Calculated properties

AuSn (Fm3̄m) / BEEF-vdW / unit cell volume 200.6 Å³ / number of formula units Z 4 / volume per atom 25.08 Å³
Hf₈Pt (I4/mmm) / PET-MAD-S 1.6 (machine-learned potential) / unit cell volume (18 atoms) 377.6 Å³ / volume per atom 20.98 Å³
Fe₂IrPt (P4/mmm) / r2SCAN meta-GGA / unit-cell volume 54.44 Å³ / number of formula units Z 1
CuPt-ordered Ga2AsSb (R3m) / DFT (PBE) / volume of the conventional unit cell (hexagonal axes, 12 atoms) 322.6 Å³
LaY5Al2O12 (Cm) / PET-MAD-S 1.6 (machine-learned potential) / unit cell volume 538.0 Å³ / number of atoms in the cell 40
Ba2Os3O8 (C2/m) / PET-OMat-S (machine-learned potential) / cell volume V 406.9 Å³ / number of atoms in the cell 26
In₂Al₂NP₃ (P3m1) / r2SCAN meta-GGA / cell volume V (Z = 1) 163.7 Å³
MgCdZn₄Te₆ (P3m1) / r2SCAN meta-GGA / conventional cell volume (Z = 1) 366.0 Å³
LiIrO4 (Cmmm) / r2SCAN meta-GGA / unit cell volume 128.3 Å³ / number of formula units Z 2 / volume per atom 10.69 Å³
InMgF₃ (Pm3̄m) / DFT (PBEsol) / volume of the conventional unit cell (5 atoms) 67.15 Å³ / volume per atom 13.43 Å³
CrFe₂Co₂Ni₇ (P4̄m2) / MACE-MPA-0 (machine-learned potential) / unit-cell volume 134.2 Å³ / number of formula units Z 1 / volume per atom 11.18 Å³
Hf3TaCN3 (P3m1) / r2SCAN meta-GGA / volume of the unit cell (8 atoms) 92.30 Å³
antifluorite K2Se (Fm-3m) / MACE-MPA-0 (machine-learned potential) / cell volume V 463.7 Å³ / number of atoms in the cell 12
PbZn(SCN)₄ (C2) / r2SCAN meta-GGA / conventional cell volume 607.0 Å³ / number of atoms in the cell 28 / volume per atom 21.68 Å³
BiNb₂O₆ (R3) / r2SCAN meta-GGA / unit-cell volume (hexagonal axes, Z = 3) 376.1 Å³
InGaAsSb (Pmm2) / DFT (PBE) / unit-cell volume 120.6 Å³ / number of formula units Z 1
TlAgCdS₂ (P2/c) / DFT-LDA / cell volume V 236.3 Å³ / number of formula units Z 2
YAu₃ (Pmmn) / r2SCAN meta-GGA / unit cell volume 158.6 Å³ / number of formula units Z 2 / volume per atom 19.83 Å³
TiV₂Si₂C₅ (P3m1) / r²SCAN+SOC / volume of the unit cell 112.8 Å³ / number of atoms in the cell 10
Ag₉Cu (P2/m) / PET-OMat-S (machine-learned potential) / volume of the conventional unit cell 172.7 Å³ / number of atoms in the cell 10 / volume per atom 17.27 Å³
BaMg₃TiN₄ (Cm) / r2SCAN meta-GGA / conventional cell volume 250.7 Å³ / number of atoms in the cell 18 / volume per atom 13.93 Å³
SrMg₂O₃ (Immm) / r2SCAN meta-GGA / unit cell volume (Z = 2) 146.5 Å³
LaCo₂NiC (P4/mmm) / HSE06 hybrid DFT / cell volume V (5 atoms) 63.41 Å³ / volume per atom 12.68 Å³
BiSbSe₂Te (R3m) / MACE-MPA-0+D3(BJ) (machine-learned potential) / cell volume V (hexagonal axes) 436.2 Å³ / number of atoms in the cell 15 / volume per atom 29.08 Å³
Mn₂RhGe (P4/mmm) / MS-B86bl / unit cell volume (Z = 1) 55.29 Å³
silver metagermanate (P2₁2₁2₁) / optPBE-vdW / unit cell volume 359.4 Å³ / number of atoms in the cell 24 / volume per atom 14.98 Å³
CdAl₄Sb₄Se (R3m) / DFT (PBEsol) / unit cell volume (hexagonal axes, Z = 3) 868.3 Å³
AgCd (Pm3̄m) / DFT (PBEsol) / unit cell volume 36.39 Å³ / number of atoms in the cell 2 / volume per atom 18.19 Å³
HfMn₂Hg₃ (P4/mmm) / MACE-MPA-0 (machine-learned potential) / volume of the unit cell 114.8 Å³ / number of formula units Z 1
Co₂VGa (Fm3̄m) / PBE+D3 / cell volume V 185.0 Å³ / number of atoms in the cell 16 / volume per atom 11.56 Å³
WMoN₂Br₂ (P6̄m2) / PBE+D3(BJ) / unit cell volume 86.92 Å³ / number of formula units Z 1
Cd₂Si₂PSb₃ (C2) / r2SCAN meta-GGA / unit cell volume 444.4 Å³ / number of formula units Z 2 / volume per atom 27.78 Å³